compound & space group & functional & remark & energy of mixing ΔE_mix (reference states: Pb₅S₂Se₃ and Sn₅S₂Se₃, both in space group Immm) [meV per atom] \\
\hline
Sn₃Pb₂S₂Se₃ & Imm2 & rev-vdW-DF2 & doubtful: it includes the strain energy of another functional's geometry & 3.857 \\